Computed values

crystal & space group & theory & unit-cell volume (24 atoms) [Å³] \\
\hline
monoclinic ZnFeOCl$_{3}$ & P2$_{1}$/c, no. 14 & r2SCAN+U+rVV10 & 537.8 \\